Within r²SCAN, Sc3Ni2Os4 in I41/amd, #141 is found to have a net magnetic moment of 0.00 μB per formula unit.
CuInSn2SiN4 in R3m, #160 was studied in r2SCAN+rVV10, where its total spin moment per formula unit equals 0.00 μB.
Within r²SCAN, NiIrP in P4/nmm, #129 is found to have a total spin moment of 0.00 μB/formula unit.
La3AlS6 in Cmc21, #36 was studied in r2SCAN+rVV10, where its total spin moment equals 0.00 μB/formula unit.
MgRuCo2C in P4/mmm, #123 was studied in LDA, where its net moment equals 0.00 μB/formula unit.
Within LDA, Pb2RuTiO6 in I4/m, #87 is found to have a net magnetic moment of 0.00 μB per formula unit.
Mn2Fe2Co in R3m, #160 was studied in r²SCAN, where its net moment equals 0.00 μB/formula unit.
TiCo2Mn in Fm-3m, #225 was studied in r²SCAN (remark: doubtful), where its total magnetic moment per formula unit equals 5.02 μB.
ScInGaNiO6 in R3, #146 was studied in HSE (remark: another spin order may be lower), where its total magnetic moment equals 1.0 μB/formula unit.
Within rev-vdW-DF2, MnPtS4 in P2/m, #10 (remark: doubtful: it relaxed to a cell whose proportions differ from the given one's by over 8%; another spin order may be lower) is found to have a magnetic moment per formula unit of 2.82 μB.
Within GGA-PBE, LiNiCuAs in P4/nmm, #129 is found to have a total spin moment of 0.00 μB/formula unit.
Within r²SCAN, PtCuIn4 in P4/mmm, #123 is found to have a total spin moment of 0.00 μB/formula unit.